Calculated properties

Crystal, Symmetry, Method, Maximum zone-centre vibrational frequency of the computational cell [cm⁻¹]
monoclinic CsAuBr2 (cesium gold bromide), "C2/m, no. 12", PET-OMat-S+D3(BJ) (machine-learned potential), 243.4